Calculated properties

C12H44Cl6N6O4 (space group P-1, no. 2); HSE06; calculated electronic band gap 6.7 eV
Cr4SnSe8 (space group R-3m, no. 166); r2SCAN; principal component of the electric field gradient at the tin site -2.98 ×10²¹ V/m²; ηQ(Sn) 0.00
Nb4SnC2P (space group P-6m2), (11-20) surface, 4.9 Å film; PBEsol; specific surface energy 2.4 J/m²
Sr2SeF2 (space group I4/mmm, no. 139); r²SCAN + spin-orbit coupling; VB spin splitting 0.00 meV; valence-band spin-splitting coefficient α 0.00 eV Å; conduction-band spin splitting 0.00 meV; k-linear conduction-band spin-splitting coefficient 0.00 eV Å
BiSnBS4 (space group P21), B vacancy, in the growth that favours it most; r²SCAN+rVV10 with HSE06 band edges; E_f(q = +1, EF = E_VBM) 0.94 eV; E_f(q = 0, EF = E_VBM) 2.21 eV; E_f(q = -1, EF = E_VBM) 2.43 eV; E_f(q = -3, EF = E_VBM) 4.62 eV
O60La40 glass, Ca interstitial, arithmetic mean over sites; HSE06 (remark: this method failed its lab check; a learned potential made the glass); (+2/+1) CTL above the VBM 3.98 eV; (+2/+1) CTL below the CBM 0.80 eV; (+1/0) CTL above the VBM 4.23 eV; (+1/0) CTL below the CBM 0.55 eV
In3AlSb3As (space group Cm, no. 8), -1% [100] uniaxial strain; PBEsol; lowest zone-center optical phonon frequency (negative if imaginary) 42.41 cm-1
Y3CSb (space group P4/mbm); r2SCAN; bulk elastic modulus 86 GPa